{"formula": "GaPtMg2", "sg": "P63/mmc, hexagonal", "xc": "DFT (r2SCAN)", "interband ε2 at 3 eV": 10, "interband ε2 at 5 eV": 6.5}
{"formula": "OsCoRbP2", "sg": "I-4m2, tetragonal", "xc": "DFT (r2SCAN)", "interband ε2 at 0.5 eV": 6.3, "interband ε2 at 0.75 eV": 3.7, "interband ε2 at 1 eV": 4.9, "interband ε2 at 1.25 eV": 7.6, "interband ε2 at 1.5 eV": 9.3, "interband ε2 at 2 eV": 14}
{"formula": "Y5PSe5", "sg": "C2/m", "xc": "r2SCAN+rVV10", "interband ε2 at 3 eV": 2.0, "interband ε2 at 5 eV": 7.7}
{"formula": "Zn5Ga", "sg": "Cmmm", "xc": "DFT (r2SCAN)", "interband ε2 at 3 eV": 9.4, "interband ε2 at 5 eV": 1.5}
{"formula": "GeS (germanium monosulfide)", "sg": "Amm2, orthorhombic", "xc": "r2SCAN+rVV10", "interband ε2 at 3 eV": 17, "interband ε2 at 5 eV": 11}
{"formula": "AuPtScY", "sg": "F-43m, cubic", "xc": "DFT (r2SCAN)", "interband ε2 at 3 eV": 4.4, "interband ε2 at 5 eV": 13}
{"formula": "Sn12AgCa3", "sg": "P4/mmm, tetragonal", "xc": "DFT (r2SCAN)", "interband ε2 at 3 eV": 7.1, "interband ε2 at 5 eV": 4.7}
{"formula": "Fe5Ca2B4", "sg": "Fmmm, orthorhombic", "xc": "DFT (r2SCAN)", "interband ε2 at 0.5 eV": 26, "interband ε2 at 0.75 eV": 26, "interband ε2 at 1 eV": 22, "interband ε2 at 1.25 eV": 23, "interband ε2 at 1.5 eV": 20, "interband ε2 at 2 eV": 15}
{"formula": "Ni2CaP2", "sg": "I4/mmm, tetragonal", "xc": "DFT (r2SCAN)", "interband ε2 at 0.5 eV": 37, "interband ε2 at 0.75 eV": 24, "interband ε2 at 1 eV": 15, "interband ε2 at 1.25 eV": 11, "interband ε2 at 1.5 eV": 11, "interband ε2 at 2 eV": 10}
{"formula": "In2Cu3Pd3", "sg": "Pmmm, orthorhombic", "xc": "DFT (r2SCAN)", "interband ε2 at 0.5 eV": 90, "interband ε2 at 0.75 eV": 58, "interband ε2 at 1 eV": 34, "interband ε2 at 1.25 eV": 22, "interband ε2 at 1.5 eV": 17, "interband ε2 at 2 eV": 14}
{"formula": "Sc2FeCuC", "sg": "P4/mmm", "xc": "DFT (r2SCAN)", "interband ε2 at 0.5 eV": 55, "interband ε2 at 0.75 eV": 35, "interband ε2 at 1 eV": 19, "interband ε2 at 1.25 eV": 15, "interband ε2 at 1.5 eV": 14, "interband ε2 at 2 eV": 13}
{"formula": "Y3Ni2", "sg": "R-3", "xc": "DFT (r2SCAN)", "interband ε2 at 3 eV": 12, "interband ε2 at 5 eV": 4.1}